At the PBEsol level, orthorhombic Mn6Al2GaSi3 [Immm] shows a mixing energy relative to Mn2AlSi and Mn2GaSi in the I4/mmm structure of -3.296 meV/atom, a ν (Hill average) of 0.306, a speed of sound (longitudinal, polycrystalline) of 6.708 km/s, an aggregate shear-wave velocity VS of 3.548 km/s and a ΘD (elastic) of 517.7 K.